Calculated properties

Crystal; Space group; Theory; Frequency of the most intense IR-active phonon [1/cm]; Highest infrared intensity among the vibrational modes [km/mol]; Total IR intensity [km/mol]; Maximum polar LO phonon wavenumber [1/cm]
HoVO4; I41/amd; r2SCAN; 797; 2804; 5555; 972
W2TeSe3; P3m1; r2SCAN+rVV10 and r2SCAN; 230; 56.1; 112; 304
delafossite-type NdCuO2; -; r2SCAN; 296; 1267; 2184; 710
Cu(OH)F; P21/c, monoclinic; r2SCAN+rVV10 and HSE06; 3165; 2628; 3348; 3372
GaAlP2; R3m; r2SCAN; 442; 709; 1659; 475
NaZn2(HPO4)(PO4); P-1, triclinic; r2SCAN; 3147; 2464; 9600; 3192
C2H6BaN8O4; C2/c, monoclinic; r2SCAN+rVV10 and r2SCAN; 2556; 8789; 20345; 3576
As2O5; P41212; r2SCAN; 795; 1605; 5366; 956
C14 CrBe2; -; r2SCAN and HSE06; 389; 217; 525; 698
Rb3MnH5; I4/mcm, tetragonal; r2SCAN and HSE06; 475; 2838; 10272; 1415
CrSbSe3; Pnma; r2SCAN+rVV10 and PBEsol+U; 241; 263; 1281; 282
LaAgSnTe3; P21/m, monoclinic; r2SCAN+rVV10 and r2SCAN; 107; 469; 1665; 151
AgIrS2; P21/m, monoclinic; r2SCAN; 167; 18.6; 53.6; 388
Sr5Bi2O2; P4/mmm, tetragonal; r2SCAN+rVV10 and r2SCAN; 213; 2789; 4378; 364
cubic antiperovskite Na3OCl; -; r2SCAN; 421; 592; 1110; 478